With r2SCAN+rVV10, we obtain for BeI$_{5}$Y$_{4}$ (space group No. 12) a unscreened plasma energy of free electrons of 1.46 eV, a least unscreened plasma energy over polarisations of 0.90 eV, a lowest plasmon of 1.44 eV, a width of clear window above plasmon of 0.00 eV, a sunlight absorbed by an opaque piece of 73 % and a daylight through a 10 nm film of 64 %.
With r2SCAN, we obtain for Sc2MgAg3 (space group P4/mmm) a unscreened plasma energy of free electrons of 5.15 eV, a lowest plasmon of 10.92 eV, a plasmonic quality −ε1/ε2 at 633 nm of 0.34, a sunlight absorbed by an opaque piece of 37 %, a daylight through a 10 nm film of 36 % and a width of hyperbolic range of 0.00 eV.
With r2SCAN, we obtain for Ca$_{3}$Ni$_{2}$P$_{4}$Zn$_{2}$ (space group No. 164) a unscreened plasma energy of free electrons of 3.33 eV, a least unscreened plasma energy over polarisations of 0.23 eV, a lowest plasmon of 15.67 eV, a sunlight absorbed by an opaque piece of 62 %, a daylight through a 10 nm film of 55 % and a width of hyperbolic range of 0.29 eV.
Calculations on MgRhZr$_{4}$ (space group No. 123) with r2SCAN yield a unscreened plasma energy of free electrons of 3.52 eV, a least unscreened plasma energy over polarisations of 2.34 eV, a lowest plasmon of 11.88 eV, a plasmonic quality −ε1/ε2 at 633 nm of 0.16, a sunlight absorbed by an opaque piece of 39 % and a daylight through a 10 nm film of 18 %.
With r2SCAN, we obtain for AlMoV (space group No. 63) a unscreened plasma energy of free electrons of 4.63 eV, a least unscreened plasma energy over polarisations of 3.77 eV, a lowest plasmon of 20.14 eV, a sunlight absorbed by an opaque piece of 40 %, a daylight through a 10 nm film of 18 % and a width of hyperbolic range of 0.00 eV.
Calculations on Hf$_{5}$ScZr$_{6}$ (space group No. 65) with r2SCAN yield a unscreened plasma energy of free electrons of 4.34 eV, a least unscreened plasma energy over polarisations of 4.28 eV, a lowest plasmon of 16.34 eV, a plasmonic quality −ε1/ε2 at 633 nm of 0.39, a sunlight absorbed by an opaque piece of 38 % and a daylight through a 10 nm film of 29 %.
With r2SCAN, we obtain for AlCu (space group No. 63) a unscreened plasma energy of free electrons of 8.19 eV, a least unscreened plasma energy over polarisations of 6.69 eV, a lowest plasmon of 16.25 eV, a plasmonic quality −ε1/ε2 at 633 nm of 0.51, a sunlight absorbed by an opaque piece of 27 % and a daylight through a 10 nm film of 23 %.
With r2SCAN, we obtain for Ga$_{4}$MgY$_{2}$Zn$_{3}$ (space group No. 115) a unscreened plasma energy of free electrons of 4.35 eV, a least unscreened plasma energy over polarisations of 3.19 eV, a lowest plasmon of 13.73 eV, a plasmonic quality −ε1/ε2 at 633 nm of 0.13, a sunlight absorbed by an opaque piece of 40 % and a daylight through a 10 nm film of 19 %.
Calculations on Sc4AsSe2S (space group P2/m) with r2SCAN yield a unscreened plasma energy of free electrons of 4.00 eV, a least unscreened plasma energy over polarisations of 3.33 eV, a lowest plasmon of 18.43 eV, a plasmonic quality −ε1/ε2 at 633 nm of 0.02, a sunlight absorbed by an opaque piece of 52 % and a daylight through a 10 nm film of 69 %.
Calculations on AsPt$_{6}$SiSr$_{2}$ (space group No. 166) with r2SCAN yield a unscreened plasma energy of free electrons of 3.67 eV, a least unscreened plasma energy over polarisations of 2.39 eV, a lowest plasmon of 11.42 eV, a sunlight absorbed by an opaque piece of 46 %, a daylight through a 10 nm film of 29 % and a width of hyperbolic range of 0.00 eV.
With r2SCAN, we obtain for In$_{2}$Mg$_{4}$PtRh (space group No. 187) a unscreened plasma energy of free electrons of 5.68 eV, a least unscreened plasma energy over polarisations of 4.43 eV, a lowest plasmon of 12.98 eV, a plasmonic quality −ε1/ε2 at 633 nm of 0.13, a sunlight absorbed by an opaque piece of 37 % and a daylight through a 10 nm film of 31 %.
With r2SCAN, we obtain for Co$_{2}$PaSc$_{2}$ (space group No. 71) a unscreened plasma energy of free electrons of 3.74 eV, a least unscreened plasma energy over polarisations of 1.85 eV, a lowest plasmon of 15.70 eV, a sunlight absorbed by an opaque piece of 43 %, a daylight through a 10 nm film of 15 % and a width of hyperbolic range of 0.00 eV.
Calculations on AlAuNb (space group No. 107) with r2SCAN yield a unscreened plasma energy of free electrons of 4.13 eV, a least unscreened plasma energy over polarisations of 2.84 eV, a lowest plasmon of 16.82 eV, a sunlight absorbed by an opaque piece of 43 %, a daylight through a 10 nm film of 21 % and a width of hyperbolic range of 0.00 eV.
With r2SCAN, we obtain for Mg3TiNi2 (space group Fd-3m) a unscreened plasma energy of free electrons of 2.67 eV, a lowest plasmon of 12.99 eV, a sunlight absorbed by an opaque piece of 40 %, a daylight through a 10 nm film of 14 % and a mean interband ε2 from 800 to 2500 nm of 35.
With r2SCAN, we obtain for Ga$_{2}$PRh$_{5}$ (space group No. 55) a unscreened plasma energy of free electrons of 2.86 eV, a least unscreened plasma energy over polarisations of 2.32 eV, a lowest plasmon of 20.63 eV, a sunlight absorbed by an opaque piece of 42 %, a daylight through a 10 nm film of 19 % and a width of hyperbolic range of 0.00 eV.
Calculations on Y4RuAu3 (space group P4/mmm) with r2SCAN yield a unscreened plasma energy of free electrons of 4.86 eV, a least unscreened plasma energy over polarisations of 4.76 eV, a lowest plasmon of 12.11 eV, a plasmonic quality −ε1/ε2 at 633 nm of 0.22, a sunlight absorbed by an opaque piece of 40 % and a daylight through a 10 nm film of 39 %.
Calculations on CuGaSrZn (space group No. 160) with r2SCAN yield a unscreened plasma energy of free electrons of 5.16 eV, a least unscreened plasma energy over polarisations of 3.34 eV, a lowest plasmon of 11.23 eV, a plasmonic quality −ε1/ε2 at 633 nm of 0.64, a sunlight absorbed by an opaque piece of 39 % and a daylight through a 10 nm film of 42 %.
Calculations on Cu4Au3 (space group Immm) with r2SCAN yield a unscreened plasma energy of free electrons of 7.68 eV, a least unscreened plasma energy over polarisations of 7.29 eV, a plasmonic quality −ε1/ε2 at 633 nm of 1.1, a sunlight absorbed by an opaque piece of 22 %, a daylight through a 10 nm film of 39 % and a width of hyperbolic range of 0.00 eV.
With r2SCAN, we obtain for Ir2NiGa (space group Fm-3m) a unscreened plasma energy of free electrons of 5.21 eV, a lowest plasmon of 20.62 eV, a sunlight absorbed by an opaque piece of 42 %, a daylight through a 10 nm film of 16 % and a mean interband ε2 from 800 to 2500 nm of 18.
Calculations on Y3InN (space group Pm-3m) with r2SCAN yield a unscreened plasma energy of free electrons of 3.14 eV, a lowest plasmon of 0.71 eV, an interband onset of 1.07 eV, a width of clear window above plasmon of 0.36 eV, a sunlight absorbed by an opaque piece of 52 % and a daylight through a 10 nm film of 24 %.
With r2SCAN, we obtain for AlCaPt$_{2}$Sn (space group No. 129) a unscreened plasma energy of free electrons of 4.53 eV, a least unscreened plasma energy over polarisations of 3.42 eV, a lowest plasmon of 14.18 eV, a plasmonic quality −ε1/ε2 at 633 nm of 1.1, a sunlight absorbed by an opaque piece of 34 % and a daylight through a 10 nm film of 44 %.
Calculations on GeNZr$_{3}$ (space group No. 63) with r2SCAN yield a unscreened plasma energy of free electrons of 3.25 eV, a least unscreened plasma energy over polarisations of 2.24 eV, a lowest plasmon of 17.97 eV, a sunlight absorbed by an opaque piece of 47 %, a daylight through a 10 nm film of 28 % and a width of hyperbolic range of 0.00 eV.
Calculations on Al$_{4}$Au$_{2}$LaSi (space group No. 129) with r2SCAN yield a unscreened plasma energy of free electrons of 4.08 eV, a least unscreened plasma energy over polarisations of 3.11 eV, a lowest plasmon of 14.68 eV, a sunlight absorbed by an opaque piece of 45 %, a daylight through a 10 nm film of 24 % and a width of hyperbolic range of 0.00 eV.
With r2SCAN, we obtain for MgMn4P2 (space group Cmmm) a unscreened plasma energy of free electrons of 2.10 eV, a least unscreened plasma energy over polarisations of 0.69 eV, a lowest plasmon of 18.12 eV, a sunlight absorbed by an opaque piece of 50 %, a daylight through a 10 nm film of 30 % and a width of hyperbolic range of 0.00 eV.
With r2SCAN, we obtain for N$_{4}$ScY$_{2}$Zr (space group No. 10) a unscreened plasma energy of free electrons of 4.90 eV, a least unscreened plasma energy over polarisations of 4.77 eV, a lowest plasmon of 1.79 eV, a width of clear window above plasmon of 0.76 eV, a sunlight absorbed by an opaque piece of 50 % and a daylight through a 10 nm film of 92 %.
Calculations on Mg$_{2}$NiPd$_{2}$Sc$_{5}$ (space group No. 127) with r2SCAN yield a unscreened plasma energy of free electrons of 2.69 eV, a least unscreened plasma energy over polarisations of 2.38 eV, a lowest plasmon of 11.80 eV, a plasmonic quality −ε1/ε2 at 633 nm of 0.35, a sunlight absorbed by an opaque piece of 40 % and a daylight through a 10 nm film of 30 %.
Calculations on AuCFeLa$_{2}$ (space group No. 123) with r2SCAN yield a unscreened plasma energy of free electrons of 2.62 eV, a least unscreened plasma energy over polarisations of 2.54 eV, a lowest plasmon of 12.10 eV, a plasmonic quality −ε1/ε2 at 633 nm of 0.06, a sunlight absorbed by an opaque piece of 47 % and a daylight through a 10 nm film of 31 %.
Calculations on La$_{5}$Se$_{4}$Zn (space group No. 139) with r2SCAN+rVV10 yield a unscreened plasma energy of free electrons of 2.98 eV, a least unscreened plasma energy over polarisations of 1.80 eV, a lowest plasmon of 11.50 eV, a plasmonic quality −ε1/ε2 at 633 nm of 0.41, a sunlight absorbed by an opaque piece of 48 % and a daylight through a 10 nm film of 62 %.
With r2SCAN, we obtain for FeNiPd$_{4}$ (space group No. 65) a unscreened plasma energy of free electrons of 5.81 eV, a least unscreened plasma energy over polarisations of 5.34 eV, a plasmonic quality −ε1/ε2 at 633 nm of 0.56, a sunlight absorbed by an opaque piece of 29 %, a daylight through a 10 nm film of 18 % and a mean interband ε2 from 800 to 2500 nm of 44.
Calculations on HfMgNZr$_{2}$ (space group No. 123) with r2SCAN yield a unscreened plasma energy of free electrons of 3.74 eV, a least unscreened plasma energy over polarisations of 3.54 eV, a lowest plasmon of 16.13 eV, a sunlight absorbed by an opaque piece of 47 %, a daylight through a 10 nm film of 25 % and a width of hyperbolic range of 0.00 eV.
Calculations on Au$_{2}$Ca$_{3}$La (space group No. 26) with r2SCAN yield a unscreened plasma energy of free electrons of 1.98 eV, a least unscreened plasma energy over polarisations of 1.47 eV, a lowest plasmon of 3.85 eV, a width of clear window above plasmon of 0.00 eV, a plasmonic quality −ε1/ε2 at 633 nm of 0.74 and a sunlight absorbed by an opaque piece of 35 %.
Calculations on LiGa (space group Fd-3m) with r2SCAN yield a unscreened plasma energy of free electrons of 2.16 eV, a lowest plasmon of 13.65 eV, a sunlight absorbed by an opaque piece of 43 %, a daylight through a 10 nm film of 14 % and a mean interband ε2 from 800 to 2500 nm of 24.